DFT results

| compound | system | method | remark | E(3+/2+) - E_VBM [eV] | E_CBM - E(3+/2+) [eV] | E(2+/+) - E_VBM [eV] | E_CBM - E(2+/+) [eV] | E(+/2−) - E_VBM [eV] | E_CBM - E(+/2−) [eV] |
|---|---|---|---|---|---|---|---|---|---|
| anatase O2Ti | Be at the Ti position | r2SCAN with HSE06 band edges | further charges may be stable | 0.73 | 2.91 | 1.02 | 2.62 | 1.47 | 2.17 |